monoclinic La6Co2In (C2/m) | r²SCAN | net moment per formula unit: 0.00 μB
rhombohedral LiCu3S8 (R-3) | GGA-PBEsol | magnetic moment: 0.00 μB/formula unit
rhombohedral Co2NiIn2 (R3m) | AM05 (remark: another spin order may be lower) | total spin moment: 2.85 μB/formula unit
rhombohedral PdNi (R-3m) | DFT-LDA | magnetic moment: 1.05 μB per formula unit